1. AlRuSc4 in #216: r²SCAN electrons per atom (filled shells, Sc 3d) 1.8, band centre from the Fermi level (filled shells, Sc 3d) -1.42 eV, electrons per atom (filled shells, Ru 4d) 7.7, band centre from the Fermi level (filled shells, Ru 4d) -2.15 eV, electrons per atom (filled shells, Al 3p) 2.6, band centre from the Fermi level (filled shells, Al 3p) -2.32 eV
2. CrHg3O2F6 in #166: r²SCAN+U+rVV10 nearest neighbours (Cr–F) 1.83 Å, nearest neighbours (Hg–O) 2.08 Å
3. BaLa4Co5O15 in P-1: r²SCAN+U shifted to the HSE06 gap refractive index at long wavelengths 2.72, electronic permittivity 7.38, refractive index at 589 nm 3.28, birefringence at long wavelengths 0.112, birefringence at 589 nm 0.646, onset of direct absorption at 1 per μm 1.55 eV
4. SnCuGd3S7 in #173, T = 600 K: r²SCAN cubic forces at classical thermal displacements percent of harmonic 26, four phonon percent of heat carrying phonons scattering 13, tunnelling percent of conductivity 31
5. Ag2AtF·H2O in #4: r²SCAN+rVV10 electron density of states mass 0.22 m_e, effective density of conduction states at 300 K 2.6e+18 per cm³, distance to the next conduction band 1.94 eV, hole mass 0.55 m_e, hole density of states mass 1.4 m_e, effective density of valence states at 300 K 4.3e+19 per cm³
6. ZnScY in #194: r²SCAN permittivity at 633 nm (ε1) -2.1, permittivity at 633 nm (ε2) 9.3
7. Ca2ZnF6 in P21/c, holes: HSE06 with spin–orbit coupling (remark: The holes are so heavy that they may hop rather than move in bands, which the calculation assumes) Seebeck coefficient at 600 K (doping 1e+18 per cm³) 850 μV/K, Seebeck coefficient at 600 K (doping 1e+19 per cm³) 652 μV/K, Seebeck coefficient at 600 K (doping 1e+20 per cm³) 453 μV/K, Seebeck coefficient at 600 K (doping 1e+21 per cm³) 253 μV/K
8. HfNb2Zn in P4/mmm: r²SCAN colour CIELAB (L*) 80, colour CIELAB (a*) 2, colour CIELAB (b*) 1, colour CIELAB (C*) 2
9. C24H38Si2 in #2: r²SCAN+rVV10 electron mass (at 8° from [011]) 2.1 m_e, electron mass (at 16° from [01−1]) 18 m_e, electron mass (at 15° from the normal to the bc plane) 27 m_e
10. LaAuTe2 in Pbcm: r²SCAN and r²SCAN+rVV10 electronic permittivity 12.8, ionic permittivity 8.17, refractive index 3.58, birefringence 0.344, reflectance below the gap 0.317, electronic polarisability 22.2 Å³ per formula unit
11. C6H14N8O2 in #15: HSE06 theoretical least direct gap 6.58 eV, theoretical band gap with spin-orbit coupling 6.51 eV
12. MnNa6O4 in #186: r²SCAN+U electrons per atom (filled shells, Mn 3d) 5.3, band centre from the valence band top (filled shells, Mn 3d) -2.34 eV, electrons per atom (filled shells, O 2p) 5.4, band centre from the valence band top (filled shells, O 2p) -2.34 eV